Simulation summary

According to r2SCAN+U, Li3CrO2F2 [R-3m] has a crystal density of 3.53 g cm⁻³ and an energy above the lowest-energy combination of other phases of 2 meV/atom. At the r2SCAN level, AgBiCd2Se4 (silver bismuth cadmium selenide) [P3m1] shows a crystal density of 6.20 g cm⁻³, an energy above the lowest-energy combination of other phases of 59 meV/atom and a cohesive energy (E_coh) of 2.66 eV atom⁻¹.